r²SCAN gives TaFe2 (No. 194) a formation enthalpy of -0.08 eV/atom. Experimentally, it has a formation enthalpy of -57.8 kJ/mol.

HSE06 predicts that SrCa3N2F2 (R-3m) has a theoretical minimum direct band gap of 2.91 eV, a theoretical E_gap with SO coupling of 2.83 eV, a mass per unit volume of 3.48 g/cm³ and an energy relative to competing phases of 15 meV per atom.

r2SCAN+rVV10 predicts that Ba6Te3SeS2 (No. 12) (remark: without LO-TO splitting) has an ω_max(Γ) of 171 cm-1.

r²SCAN predicts that ScRuCoP2 (No. 119) has a 300 K lattice-scattering resistivity in the basal plane of 29.32 μΩ-cm, a phonon-limited electrical resistivity ρ_c at 300 K of 13.14 μΩ-cm, an electron-phonon coupling constant λ of 0.362 and a conduction-electron mean free path at 300 K of 7.427 nm.